r²SCAN predicts that monoclinic K6Si2O7 (P2_1/c) has a nearest neighbours (Si–O) of 1.62 Å and a nearest neighbours (K–O) of 2.63 Å.
r2SCAN+rVV10 gives rhombohedral AgTl4Na3I8 (R-3m) a nearest neighbours (Ag–I) of 3.11 Å, a nearest neighbours (Na–I) of 3.19 Å and a nearest neighbours (Tl–I) of 3.45 Å.
r²SCAN predicts that monoclinic Sc4SiTe3 (P2/c) has a nearest neighbours (Sc–Si) of 2.63 Å and a nearest neighbours (Sc–Te) of 2.89 Å.
r²SCAN gives tetragonal ZrPbO3 (P4mm) a nearest neighbours (Zr–O) of 1.97 Å and a nearest neighbours (Pb–O) of 2.55 Å.
r²SCAN gives orthorhombic Sn2Ca5 (Ibam) a nearest neighbours (Ca–Sn) of 3.23 Å and a nearest neighbours (Ca–Ca) of 3.47 Å.
r²SCAN predicts that orthorhombic Au2RhLa5N (Cmc2_1) has a nearest neighbours (La–N) of 2.27 Å, a nearest neighbours (La–Rh) of 2.72 Å and a nearest neighbours (La–Au) of 3.15 Å.
r2SCAN+rVV10 gives rhombohedral CaBaPCl (R3m) a nearest neighbours (Ca–P) of 2.87 Å, a nearest neighbours (Ba–P) of 3.10 Å and a nearest neighbours (Ca–Cl) of 3.14 Å.
r²SCAN gives orthorhombic AlZn2Sc (Cmcm) a nearest neighbours (Zn–Al) of 2.71 Å and a nearest neighbours (Sc–Zn) of 2.80 Å.
r²SCAN predicts that La3PtO7 (Cmcm) has a nearest neighbours (Pt–O) of 1.99 Å and a nearest neighbours (La–O) of 2.33 Å.
r2SCAN+rVV10 gives tetragonal Bi4SnSr2 (P-4m2) a nearest neighbours (Sn–Bi) of 2.98 Å, a nearest neighbours (Bi–Bi) of 3.28 Å and a nearest neighbours (Sr–Bi) of 3.44 Å.
r²SCAN gives monoclinic Ag3TeSe4 (C2/m) a nearest neighbours (Ag–Se) of 2.64 Å and a nearest neighbours (Te–Se) of 2.83 Å.
r2SCAN+rVV10 gives triclinic MoSe4Br (P-1) a nearest neighbours (Se–Se) of 2.32 Å, a nearest neighbours (Mo–Se) of 2.54 Å and a nearest neighbours (Se–Br) of 2.74 Å.
r²SCAN gives orthorhombic PbAg2SiS4 (I222) a nearest neighbours (Si–S) of 2.13 Å, a nearest neighbours (Ag–S) of 2.51 Å and a nearest neighbours (Pb–S) of 3.07 Å.
r2SCAN+U predicts that monoclinic Co3CrP4O16 (Pm) has a nearest neighbours (P–O) of 1.51 Å, a nearest neighbours (Co–O) of 1.84 Å and a nearest neighbours (Cr–O) of 1.93 Å.
r2SCAN+rVV10 predicts that orthorhombic ScHgRbTe3 (Cmcm) has a nearest neighbours (Hg–Te) of 2.76 Å, a nearest neighbours (Sc–Te) of 2.98 Å and a nearest neighbours (Rb–Te) of 3.68 Å.
r²SCAN predicts that triclinic Pb6B10O21 (P-1) has a nearest neighbours (B–O) of 1.34 Å and a nearest neighbours (Pb–O) of 2.25 Å.
r2SCAN+U predicts that monoclinic CoFeCm2O6 (P2_1/c) has a nearest neighbours (Co–O) of 1.94 Å, a nearest neighbours (Fe–O) of 2.00 Å and a nearest neighbours (Cm–O) of 2.33 Å.
r²SCAN gives orthorhombic Sn6RuCe3 (Cmcm) a nearest neighbours (Ru–Sn) of 2.62 Å, a nearest neighbours (Sn–Sn) of 2.96 Å and a nearest neighbours (Ce–Sn) of 3.24 Å.
r²SCAN predicts that PdPt6Zn2 (C2/m) has a nearest neighbours (Pd–Zn) of 2.69 Å and a nearest neighbours (Pt–Zn) of 2.71 Å.
r2SCAN+rVV10 gives tetragonal PdTl2Cl4 (P4/mmm) a nearest neighbours (Pd–Cl) of 2.32 Å and a nearest neighbours (Tl–Cl) of 3.25 Å.
r²SCAN predicts that monoclinic PtHf2Ge2 (C2/m) has a nearest neighbours (Pt–Ge) of 2.45 Å and a nearest neighbours (Hf–Ge) of 2.71 Å.
r²SCAN gives YMg11Ni (C2/m) a nearest neighbours (Mg–Ni) of 2.76 Å, a nearest neighbours (Mg–Mg) of 2.83 Å and a nearest neighbours (Y–Mg) of 3.48 Å.
r2SCAN+rVV10 gives Sr3As14 (P21/c) a nearest neighbours (As–As) of 2.38 Å and a nearest neighbours (Sr–As) of 3.19 Å.
r2SCAN+U predicts that triclinic V3Cr3Li4O12 (P-1) has a nearest neighbours (V–O) of 1.88 Å, a nearest neighbours (Cr–O) of 1.95 Å and a nearest neighbours (Li–O) of 2.08 Å.
r2SCAN+rVV10 gives RbAgCmTe3 (Cmcm) a nearest neighbours (Ag–Te) of 2.77 Å, a nearest neighbours (Cm–Te) of 3.10 Å and a nearest neighbours (Rb–Te) of 3.63 Å.
r²SCAN gives tetragonal Ga4Mg4Ba (P4_2/nmc) a nearest neighbours (Ga–Ga) of 2.46 Å, a nearest neighbours (Mg–Ga) of 2.75 Å and a nearest neighbours (Ba–Ga) of 3.73 Å.
r²SCAN gives BaRhCuSb2 (P4/nmm) a nearest neighbours (Rh–Sb) of 2.65 Å, a nearest neighbours (Cu–Sb) of 2.73 Å and a nearest neighbours (Ba–Cu) of 3.48 Å.
r²SCAN gives orthorhombic NpSrK2F8 (Pmmm) a nearest neighbours (Np–F) of 2.21 Å, a nearest neighbours (Sr–F) of 2.45 Å and a nearest neighbours (K–F) of 2.58 Å.
r²SCAN gives cubic Ga12Y4Ge (Im-3m) a nearest neighbours (Ga–Ga) of 2.72 Å, a nearest neighbours (Ga–Ge) of 2.72 Å and a nearest neighbours (Y–Ga) of 3.08 Å.
r2SCAN+U gives monoclinic V4FeNiO12 (C2) a nearest neighbours (V–O) of 1.64 Å, a nearest neighbours (Ni–O) of 2.02 Å and a nearest neighbours (Fe–O) of 2.04 Å.
r2SCAN+rVV10 gives tetragonal Eu2CaAsCl3 (P4/mmm) a nearest neighbours (Ca–As) of 2.90 Å and a nearest neighbours (Eu–Cl) of 2.90 Å.
r²SCAN predicts that orthorhombic Ir6Ti5Sc (Immm) has a nearest neighbours (Ti–Ir) of 2.61 Å and a nearest neighbours (Sc–Ir) of 2.81 Å.